{"formula": "YScPtGa", "sg": "Amm2", "xc": "DFT-r2SCAN", "energy of formation [eV per atom]": -1.0}